We ran r2SCAN on Hf3 Sb3 Ti2 (space group P6$_3$/mcm) and found that its absorption of a small sphere in water (400 to 700 nm) is 14 μm²/μm³ and its absorption of a small sphere in water (700 to 1350 nm) is 5.5 μm²/μm³.
We ran r2SCAN on Ge1 S1 Sc2 (space group R-3m) and found that its absorption of a small sphere in water (400 to 700 nm) is 17 μm²/μm³ and its absorption of a small sphere in water (700 to 1350 nm) is 6.4 μm²/μm³.
We ran r2SCAN on Al1 Ca5 (space group Cmmm) and found that its absorption of a small sphere in water (400 to 700 nm) is 46 μm²/μm³ and its absorption of a small sphere in water (700 to 1350 nm) is 6.5 μm²/μm³.
We ran r2SCAN on As8 Au1 Ni3 (space group R-3) and found that its absorption of a small sphere in water (400 to 700 nm) is 7.8 μm²/μm³ and its absorption of a small sphere in water (700 to 1350 nm) is 2.7 μm²/μm³.
When Ga1 In1 Mg1 Y1 (space group Pmmm) is calculated with r2SCAN, the absorption of a small sphere in water (400 to 700 nm) is 14 μm²/μm³ and the absorption of a small sphere in water (700 to 1350 nm) is 4.1 μm²/μm³.
When Ge2 Mg1 Pt2 Y1 (space group P-3m1) is calculated with r2SCAN, the absorption of a small sphere in water (400 to 700 nm) is 21 μm²/μm³ and the absorption of a small sphere in water (700 to 1350 nm) is 5.6 μm²/μm³.
When Ni1 Pd1 (space group Cmcm) is calculated with r2SCAN, the absorption of a small sphere in water (400 to 700 nm) is 14 μm²/μm³ and the absorption of a small sphere in water (700 to 1350 nm) is 3.4 μm²/μm³.
We ran r2SCAN on Al1 S8 Ta4 (space group F-43m) and found that its absorption of a small sphere in water (400 to 700 nm) is 6.4 μm²/μm³ and its absorption of a small sphere in water (700 to 1350 nm) is 3.8 μm²/μm³.
When DyCr2Ge2 (space group I4/mmm) is calculated with r2SCAN, the absorption of a small sphere in water (400 to 700 nm) is 12 μm²/μm³ and the absorption of a small sphere in water (700 to 1350 nm) is 6.0 μm²/μm³.
We ran r2SCAN on Ag2 Mg2 Sn1 (space group P4/mbm) and found that its absorption of a small sphere in water (400 to 700 nm) is 9.2 μm²/μm³ and its absorption of a small sphere in water (700 to 1350 nm) is 1.9 μm²/μm³.
When Ge1 Ir3 Mg2 (space group R-3m) is calculated with r2SCAN, the absorption of a small sphere in water (400 to 700 nm) is 15 μm²/μm³ and the absorption of a small sphere in water (700 to 1350 nm) is 4.4 μm²/μm³.
When NbIrGe (space group Pnma) is calculated with r2SCAN, the absorption of a small sphere in water (400 to 700 nm) is 11 μm²/μm³ and the absorption of a small sphere in water (700 to 1350 nm) is 3.2 μm²/μm³.
When F12 Hg6 Na1 (space group R-3) is calculated with r2SCAN, the absorption of a small sphere in water (400 to 700 nm) is 0.96 μm²/μm³ and the absorption of a small sphere in water (700 to 1350 nm) is 22 μm²/μm³.
We ran r2SCAN on LaYCu2As4 (space group P4mm) and found that its absorption of a small sphere in water (400 to 700 nm) is 15 μm²/μm³ and its absorption of a small sphere in water (700 to 1350 nm) is 7.1 μm²/μm³.
When Ge4 Ti1 Y1 (space group Amm2) is calculated with r2SCAN, the absorption of a small sphere in water (400 to 700 nm) is 12 μm²/μm³ and the absorption of a small sphere in water (700 to 1350 nm) is 4.5 μm²/μm³.
When Ca3 Ga4 Ge4 (space group Immm) is calculated with r2SCAN, the absorption of a small sphere in water (400 to 700 nm) is 12 μm²/μm³ and the absorption of a small sphere in water (700 to 1350 nm) is 3.9 μm²/μm³.
When Ni7 Y3 Zn2 (space group R-3m) is calculated with r2SCAN, the absorption of a small sphere in water (400 to 700 nm) is 18 μm²/μm³ and the absorption of a small sphere in water (700 to 1350 nm) is 4.1 μm²/μm³.
We ran r2SCAN on Nb3 V8 Zr1 (space group P3m1) and found that its absorption of a small sphere in water (400 to 700 nm) is 9.7 μm²/μm³ and its absorption of a small sphere in water (700 to 1350 nm) is 3.1 μm²/μm³.
We ran r2SCAN on Ga2 N2 Ta1 Ti3 (space group P3m1) and found that its absorption of a small sphere in water (400 to 700 nm) is 13 μm²/μm³ and its absorption of a small sphere in water (700 to 1350 nm) is 5.2 μm²/μm³.
When In3 Ir2 Mg3 Rh1 (space group P-62m) is calculated with r2SCAN, the absorption of a small sphere in water (400 to 700 nm) is 19 μm²/μm³ and the absorption of a small sphere in water (700 to 1350 nm) is 5.3 μm²/μm³.
When CrSi2-type HfSn$_2$ is calculated with r2SCAN, the absorption of a small sphere in water (400 to 700 nm) is 12 μm²/μm³ and the absorption of a small sphere in water (700 to 1350 nm) is 4.3 μm²/μm³.
We ran r2SCAN on Bi1 Ge2 Pd9 (space group P4/mmm) and found that its absorption of a small sphere in water (400 to 700 nm) is 11 μm²/μm³ and its absorption of a small sphere in water (700 to 1350 nm) is 2.4 μm²/μm³.
We ran r2SCAN on Nb15 W1 (space group Cmmm) and found that its absorption of a small sphere in water (400 to 700 nm) is 13 μm²/μm³ and its absorption of a small sphere in water (700 to 1350 nm) is 4.7 μm²/μm³.
When Bi4 Ca1 La2 Y1 (space group P2/m) is calculated with r2SCAN+rVV10, the absorption of a small sphere in water (400 to 700 nm) is 13 μm²/μm³ and the absorption of a small sphere in water (700 to 1350 nm) is 8.9 μm²/μm³.